DFT results

With r2SCAN meta-GGA, we obtain for U2Mo3Si4 (P2_1/c) a U spin moment magnitude (with SOC) of 1.77 μ_B and a net μ_spin (SOC) of 3.86 μB per formula unit.

When AlSb (F-43m) is measured, the formation enthalpy is -0.26092 eV/atom (298 K). With HSE06 hybrid DFT, we obtain for wurtzite AlSb (remark: doubtful: it includes the strain energy of another functional's geometry) a formation energy of -0.28 eV atom⁻¹.

Calculations on Sr2Ag4ZnSn3 (P-4m2) with r2SCAN meta-GGA yield a volume of 24.5 Å3/atom.

With r2SCAN meta-GGA, we obtain for Zr2ON2 (P1) a 44 component of the elastic stiffness tensor in Voigt notation of 98.9 GPa, a 55 component of the elastic stiffness tensor in Voigt notation of 95.7 GPa, a 66 component of the elastic stiffness tensor in Voigt notation of 95.8 GPa, a 14 component of the elastic stiffness tensor in Voigt notation of -0.5 GPa, a 15 component of the elastic stiffness tensor in Voigt notation of 0.0 GPa and a 16 component of the elastic stiffness tensor in Voigt notation of 1.3 GPa.

With r2SCAN meta-GGA, we obtain for CsReF8 (P4/nmm) a first-order pressure coefficient of the electronic gap of -1.3 meV/GPa, a computed band gap volume deformation potential of 0.02 eV, a computed direct-gap volume deformation potential a_V of -0.06 eV and a bulk modulus B of 15.4 GPa.

Calculations on Zr2Ti2GeSi (P4mm) with r2SCAN meta-GGA yield a unit cell dimension a of 3.812 angstrom, a cell length c of 7.378 angstrom, a density of 5.867 g/cc, a nearest-neighbor distance averaged over all atoms of 2.720 angstrom, a minimum first-shell coordination distance d_min of Ti of 2.673 angstrom and a longest center-to-vertex distance in the Ti coordination polyhedron of 2.717 angstrom.

With r2SCAN+rVV10, we obtain for CaAu2F12 (C2) a density-of-states mass m_d* for holes of 18 mₑ, an effective DOS N_v (T = 300 K) of 1.9e+21 per cm³ and an energy spacing of the two uppermost valence bands of 0.01 eV.

With HSE06 + spin-orbit coupling, we obtain for valence-band holes in Se2S (C2) a Seebeck coefficient at 600 K and a carrier concentration of 1e+18 cm⁻³ of 675 μV K⁻¹, a Seebeck coefficient at 600 K and a carrier concentration of 1e+19 cm⁻³ of 477 μV K⁻¹, a Seebeck coefficient at 600 K and a carrier concentration of 1e+20 cm⁻³ of 280 μV K⁻¹ and a Seebeck coefficient at 600 K and a carrier concentration of 1e+21 cm⁻³ of 102 μV K⁻¹.

With PBEsol+D3(BJ), we obtain for Cu2SO3 (P2_1/c) (+1.6% biaxial strain in the (010) plane) a computed smallest valence-to-conduction band gap at the same k-point of 1.862 eV.

With r2SCAN+rVV10, we obtain for InOCl (Pmmn) (at 600 K) a median v_g of heat-carrying phonons along the κ_max direction of 2.4 km/s and a median τ_ph (heat carriers, highest-κ direction) of 6.0 ps.

Calculations on a (001) slab of ZrMnGe (about 14 Å thick (on the ordered crystal's own axes), with Ta for the outermost Zr) with DFT-LDA yield a computed band gap E_g of 0.00 eV.

Calculations on Ga2SeS2 (Cc) with r2SCAN meta-GGA yield a first-order pressure coefficient of the electronic gap of 41.7 meV/GPa, a computed band gap volume deformation potential of -1.44 eV, a computed direct-gap volume deformation potential a_V of -1.35 eV and a bulk modulus B of 34.7 GPa.

With r2SCAN meta-GGA, we obtain for Hf4N3 (C2/m) a shear modulus μ of 139 GPa, a Young's modulus of 347 GPa, a Poisson ratio of 0.25, a density of 13.5 g/cc, a bulk modulus B of 232 GPa and a universal anisotropy index A^U of 0.16.

Calculations on VWSe2S2 (P-6m2) with r2SCAN + spin-orbit coupling yield a magnetic anisotropy constant K of -0.72 MJ/m³, a magnetocrystalline energy of -0.51 meV per magnetic atom and a μ₀M_spin of 0.10 T.

Calculations on Y2Ni4RhGe3 (P-4m2) with r2SCAN meta-GGA yield a mean Bader atomic volume of yttrium of 14.8 Å³, a mean Bader atomic volume of nickel of 14.2 Å³, a mean Bader atomic volume of rhodium of 18.5 Å³ and a mean Bader atomic volume of germanium of 17.4 Å³.

Calculations on the Pr_Mg defect in olivine-type Mg2GeSe4 (site 4c at 0.23 0.25 0.5, in the growth that favours it most) with r2SCAN with HSE06 band edges yield an E_form at the VBM (q = +1) of -0.51 eV, an E_form at the VBM (q = -1) of 3.73 eV, an E_form at the VBM (q = -2) of 6.29 eV and an E_form at the VBM (q = -3) of 8.75 eV.

With r2SCAN+rVV10, we obtain for FeIn2Te4 (I-4) a separation of the two highest valence bands in the VBM spin channel of 0.45 eV.

With BEEF-vdW, we obtain for the Au_Y defect (site 2 of 4) in Ba3Y4O9 (R3) (1 in 8) (remark: doubtful: the cell's symmetry or starting geometry may have kept it from a lower structure) a M_tot per cell of 2 μ_B and a largest single-site spin moment (m_max) of 0.681 μ_B.

Calculations on Y3ScSi3 (Pnma) with r2SCAN meta-GGA yield a formation energy of -0.81 eV atom⁻¹.

With r2SCAN meta-GGA, we obtain for V2Co3Ru (Cmmm) (remark: metallic, and in good metals electrons carry most of the heat) a B/G of 1.85, a speed of sound (longitudinal) of 6.37 km/s, a speed of sound (transverse waves) of 3.57 km/s, an average speed of sound of 3.97 km/s, a Debye temperature (Θ_D) of 518 K and a glass limit of κ_lat of 1.4 W m-1 K-1.

With r2SCAN+rVV10, we obtain for CsCl-type ThBi(1 0 0) (terminated by half a plane of Th over Bi) a Δz of surface Th (positive away from the slab center) of -0.66 angstrom.

With r2SCAN+rVV10, we obtain for a neutral Se vacancy in Ra3Ge2Si2Se (Ima2) a vacancy-induced change in total magnetic moment of 0.00 μ_B.

With r2SCAN meta-GGA, we obtain for a random alloy of Al0.25Tb0.75B2 (P6/mmm) a volume of 11.7 Å3/atom.

Calculations on PtTe (Cmcm) with r2SCAN meta-GGA yield a resistivity × MFP, worst axis of 51.4 ×10⁻¹⁶ Ω m².